Calculated properties

formula & symmetry & functional & absorption of a small sphere in water (400 to 700 nm) [μm²/μm³] & absorption of a small sphere in water (700 to 1350 nm) [μm²/μm³] \\
\hline
Mg2HfTa3N6 & #12 & r²SCAN & 23 & 6.0 \\
Ni2ZnAl & P4/mmm & r²SCAN & 28 & 6.8 \\
TaRu7 & #187 & r²SCAN & 7.6 & 2.6 \\
Pd2Pt4Ag & #12 & r²SCAN & 13 & 2.3 \\
ErNiIn & #189 & r²SCAN & 15 & 6.4 \\
Cu7AgAu4 & #12 & r²SCAN & 25 & 2.5 \\
Ba4Sb2N & #139 & r²SCAN+rVV10 & 11 & 7.5 \\
SrLa4Se5 & C2/m & r²SCAN+rVV10 & 23 & 27 \\